DFT results

crystal & system & theory & remark & interfacial segregation energy relative to bulk Si$_{0.25}$Ge$_{0.75}$ [eV] & segregation energy from bulk Ge [eV] & energy of transfer from bulk Si$_{0.25}$Ge$_{0.75}$ to bulk germanium [eV] & band offset shift (Ge − Si$_{0.25}$Ge$_{0.75}$) [eV] \\
\hline
Pb in place of Ge or Si at the interface of Ge on Si0.25Ge0.75(001) & 1.59×10¹⁴ per cm² & HSE06 hybrid DFT & the alloy is an ordered stand-in & -0.02 & -0.01 & -0.01 & 0.00 \\